[r2SCAN] Ba3LaNp2O9 (Cm): ΔE_hull = 34 meV per atom, E_coh = 6.32 eV per atom, D_calc = 7.37 g cm⁻³, heat of formation with spin-orbit effects included = -3.382 eV per atom